Calculated properties

| compound | space group | theory | result |
|---|---|---|---|
| triclinic Li₂Fe₂Si₄O₁₁ | P-1 | r²SCAN+U | average QTAIM charge of Li 0.91 e; average QTAIM charge of Fe 1.51 e; average QTAIM charge of Si 3.33 e; average QTAIM charge of O -1.65 e |
| monoclinic La₄RuIr | C2/c | DFT (r2SCAN) | average QTAIM charge of La 0.98 e; average QTAIM charge of Ru -1.86 e; average QTAIM charge of Ir -2.07 e |
| orthorhombic LaTa₂N₄ | Cmcm | DFT (r2SCAN) | average QTAIM charge of La 1.86 e; average QTAIM charge of Ta 2.45 e; average QTAIM charge of N -1.69 e |
| rhombohedral AuSiP | R3m | DFT (r2SCAN) | average QTAIM charge of Au -0.36 e; average QTAIM charge of Si 1.79 e; average QTAIM charge of P -1.43 e |
| monoclinic Zr₂Pd₃Pt₄ | C2/m | DFT (r2SCAN) | average QTAIM charge of Zr 1.90 e; average QTAIM charge of Pd -0.33 e; average QTAIM charge of Pt -0.70 e |
| triclinic C₁₇H₁₄FeO₃ | P-1 | r²SCAN+rVV10 | average QTAIM charge of Fe 0.84 e; average QTAIM charge of H 0.04 e; average QTAIM charge of C 0.13 e; average QTAIM charge of O -1.22 e |
| triclinic HfSe₂IBr | P-1 | r²SCAN+rVV10 | average QTAIM charge of Hf 2.05 e; average QTAIM charge of Se -0.45 e; average QTAIM charge of I -0.53 e; average QTAIM charge of Br -0.63 e |
| monoclinic AuScS₂ | P2/c | DFT (r2SCAN) | average QTAIM charge of Au 0.20 e; average QTAIM charge of Sc 1.88 e; average QTAIM charge of S -1.04 e |
| orthorhombic Nb₂Ru₃Al | Cmmm | DFT (r2SCAN) | average QTAIM charge of Nb 1.22 e; average QTAIM charge of Ru -1.43 e; average QTAIM charge of Al 1.85 e |
| tetragonal CaHfO₃ | I4/mcm | DFT (r2SCAN) | average QTAIM charge of Ca 1.63 e; average QTAIM charge of Hf 2.69 e; average QTAIM charge of O -1.44 e |
| tetragonal Mn₇SiO₁₂ | I4₁/acd | r²SCAN+U | average QTAIM charge of Mn 1.81 e; average QTAIM charge of Si 3.32 e; average QTAIM charge of O -1.33 e |
| ScMgSn3 | Pbcm | DFT (r2SCAN) | average QTAIM charge of Sc 1.42 e; average QTAIM charge of Mg 1.49 e; average QTAIM charge of Sn -0.97 e |
| monoclinic Ca₅Si₂N₆ | C2/m | DFT (r2SCAN) | average QTAIM charge of Ca 1.47 e; average QTAIM charge of Si 3.07 e; average QTAIM charge of N -2.25 e |
| tetragonal MgIn₁₉ | P4/mmm | DFT (r2SCAN) | average QTAIM charge of Mg 1.41 e; average QTAIM charge of In -0.07 e |
| monoclinic NaUBr₄ | C2/m | r²SCAN+rVV10 | average QTAIM charge of Na 0.88 e; average QTAIM charge of U 1.99 e; average QTAIM charge of Br -0.72 e |
| KSr2UO5 | Immm | r²SCAN+U | average QTAIM charge of K 0.86 e; average QTAIM charge of Sr 1.59 e; average QTAIM charge of U 2.74 e; average QTAIM charge of O -1.35 e |